First-principles data

Q: What does hybrid DFT (HSE06) give for AgNb4O9(AsO4) [Cmcm]?
A: The theoretical band gap is 3.89 eV.